Simulation summary

Formula; Space group; Case; Functional; Remark; Result
cubic Sr₂Pt₂O₇; Fd-3m, no. 227; -; r2SCAN meta-GGA; -; "modulus of elasticity in shear 69.7 GPa; Young's modulus 182 GPa; Poisson's coefficient ν 0.31; density 7.82 g cm⁻³; inverse volume compressibility 157 GPa; elastic anisotropy index Aᵁ 0.20"
trigonal SrAlIO₆; P-31c, no. 163; -; r2SCAN meta-GGA; -; magnetic moment 0.0 Bohr magnetons per atom
tetragonal Y₂AlGe₂; P4/mbm, no. 127; -; r2SCAN meta-GGA; -; "Y 4d orbital occupancy per atom 2.2; barycentre of the filled part of the Y 4d band referenced to the Fermi energy -2.70 eV; Al 3p orbital occupancy per atom 2.1; barycentre of the filled part of the Al 3p band referenced to the Fermi energy -3.71 eV; Ge 4s orbital occupancy per atom 1.3; barycentre of the filled part of the Ge 4s band referenced to the Fermi energy -9.39 eV"
Ag2CdO4; I41/a; Ag on Cd's site; r2SCAN with HSE06 band edges; -; "unpaired-spin count for q = +1 0.00; unpaired-spin count for q = 0 1; unpaired-spin count for q = -1 0.00"
orthorhombic ordered Bi₂Se₁.₅S₁.₅; Pmc2₁, no. 26; -; HSE06 + SOC; -; "undoped Seebeck coefficient at 600 K -359 μV/K; undoped Seebeck coefficient at 900 K -306 μV/K"
rhombohedral LaGaO₃; R-3c, no. 167; conduction-band electrons; r2SCAN + SOC; -; "maximum power factor per unit relaxation time (PF/τ) at 300 K 2.9 ×10¹⁰ W/(m K² s); maximum power factor per unit relaxation time (PF/τ) at 600 K 8.1 ×10¹⁰ W/(m K² s); maximum power factor per unit relaxation time (PF/τ) at 900 K 14 ×10¹⁰ W/(m K² s)"
melt-quenched amorphous AlHfO (atomic ratio Al:Hf:O = 25:12.5:62.5); -; Na in an interstitial position, average over sites; r2SCAN meta-GGA; "the same calculation in HSE06 failed its lab check; a learned potential made the glass"; donor level (+/0) above Ev 4.29 eV
SiGe(001) with a V₃Ge overlayer; -; -; r2SCAN with HSE06 band edges; -; "Schottky barrier height for electrons 0.62 eV; Schottky barrier height for holes 0.42 eV"